According to r2SCAN+rVV10, Rb2PtP2 (Cmcm) has an effective hole mass along the crystallographic c axis of 0.18 m0.